DFT results

monoclinic Mo<sub>2</sub>Al<sub>3</sub>Si (space group C2) / r2SCAN meta-GGA / cell volume: 175.7 Å³ / number of atoms in the cell: 12
NaCo2Si3 (space group Cmcm) / r2SCAN+rVV10 / unit cell volume: 336.2 Å³ / number of formula units Z: 4 / volume per atom: 14.01 Å³
orthorhombic Co<sub>2</sub>O<sub>3</sub> (dicobalt trioxide) (space group Pbcn) / r2SCAN meta-GGA / cell volume V (20 atoms): 163.0 Å³
trigonal PbCd<sub>3</sub>S<sub>2</sub>Te<sub>2</sub> (space group P3m1) / r2SCAN meta-GGA / unit cell volume (8 atoms): 256.7 Å³
monoclinic TaW<sub>4</sub> (space group C2/m) / EAM (force field) / unit cell volume: 162.1 Å³ / number of atoms in the cell: 10 / volume per atom: 16.21 Å³
tetragonal KLi<sub>4</sub>Bi<sub>2</sub>I (space group P4/mmm) / r2SCAN+rVV10 / volume of the conventional unit cell (8 atoms): 227.0 Å³
cubic SrSiF<sub>6</sub> (strontium silicofluoride) (space group Fm-3m) / N12 / volume of the unit cell: 541.6 Å³ / number of atoms in the cell: 32 / volume per atom: 16.93 Å³
orthorhombic CoRuAgCu (space group Pmm2) / r2SCAN+rVV10 / unit-cell volume (Z = 1): 53.83 Å³
WO3 (space group P21/c) / r2SCAN meta-GGA / volume of the conventional unit cell (16 atoms): 212.5 Å³ / volume per atom: 13.28 Å³
BaHgAsF (space group P4/nmm) / MS0 / volume of the unit cell: 186.1 Å³ / number of formula units Z: 2 / volume per atom: 23.27 Å³
HfPd4In3 (space group R-3m) / DFT (PBEsol) / unit cell volume (hexagonal axes, Z = 3): 413.0 Å³
Hf3Au4Sn4 (space group Pmn21) / r2SCAN meta-GGA / cell volume V: 494.8 Å³ / number of formula units Z: 2
tetragonal CoZnAl<sub>2</sub> (space group P4/mmm) / r2SCAN meta-GGA / cell volume: 106.8 Å³ / number of formula units Z: 2
tetragonal Zr<sub>2</sub>Au (space group I4/mmm) / SevenNet-0 (machine-learned potential) / unit cell volume: 128.7 Å³ / number of atoms in the cell: 6
tetragonal HgIn<sub>2</sub>Se<sub>4</sub> (mercury indium selenide) (space group I-4) / HSEsol / volume of the unit cell (14 atoms): 394.7 Å³ / volume per atom: 28.19 Å³
triclinic WSCl<sub>4</sub> (tungsten sulfide tetrachloride) (space group P-1) / DFT-LDA / unit-cell volume: 271.7 Å³ / number of formula units Z: 2 / volume per atom: 22.64 Å³
trigonal Li<sub>2</sub>SrO<sub>2</sub> (space group P-3m1) / SevenNet-l3i5 (machine-learned potential) / volume of the conventional unit cell (Z = 1): 61.87 Å³
tetragonal Hf<sub>2</sub>VNi<sub>9</sub> (space group P4/mmm) / r2SCAN meta-GGA / unit-cell volume (Z = 1): 145.0 Å³ / volume per atom: 12.08 Å³
monoclinic LiAg<sub>3</sub>Ru<sub>2</sub>O<sub>6</sub> (space group C2/m) / r2SCAN meta-GGA / conventional cell volume: 294.0 Å³ / number of atoms in the cell: 24
InAlN2 (space group P3m1) / r2SCAN meta-GGA / conventional cell volume: 51.74 Å³ / number of formula units Z: 1
orthorhombic Na<sub>5</sub>LiBi<sub>3</sub> (space group Ama2) / r2SCAN meta-GGA / cell volume (36 atoms): 1005 Å³
orthorhombic KVO<sub>3</sub> (potassium vanadium trioxide) (space group Pbcm) / PBE+D3 / cell volume (20 atoms): 316.0 Å³
orthorhombic SrGeF<sub>6</sub> (strontium hexafluorogermanate) (space group Pna2<sub>1</sub>) / r2SCAN meta-GGA / unit cell volume (Z = 8): 894.7 Å³
orthorhombic ScHfNi<sub>2</sub>H<sub>6</sub> (space group Amm2) / r2SCAN meta-GGA / cell volume (20 atoms): 154.0 Å³
orthorhombic Lu<sub>6</sub>Fe<sub>4</sub>Pd<sub>5</sub> (space group Cmmm) / r2SCAN meta-GGA / cell volume V (Z = 2): 561.0 Å³
rhombohedral Ba<sub>7</sub>Ga<sub>2</sub>Bi<sub>6</sub> (space group R3) / r2SCAN meta-GGA / volume of the conventional unit cell (hexagonal axes): 1782 Å³ / number of atoms in the cell: 45
cubic NaBi<sub>2</sub> (space group Fd-3m) / MACE-MPA-0 (machine-learned potential) / volume of the unit cell: 818.8 Å³ / number of atoms in the cell: 24
trigonal HoTmGeBr<sub>2</sub> (space group P3m1) / r2SCAN+rVV10 / unit-cell volume: 139.0 Å³ / number of atoms in the cell: 5
monoclinic CsRbLi<sub>4</sub>Cl<sub>6</sub> (space group C2/m) / r2SCAN meta-GGA / volume of the conventional unit cell (24 atoms): 571.5 Å³
calcite-type scandium orthoborate / DFT (PBEsol) / volume of the conventional unit cell (hexagonal axes): 299.3 Å³ / number of formula units Z: 6
tetragonal NaLiRaSnSe<sub>4</sub> (space group I-4) / HSE06 hybrid DFT / volume of the conventional unit cell (Z = 2): 470.2 Å³
tetragonal Mg<sub>2</sub>La<sub>2</sub>Sb<sub>2</sub>N (space group I4/mmm) / r2SCAN+D3(BJ) / unit cell volume (Z = 2): 331.7 Å³ / volume per atom: 23.69 Å³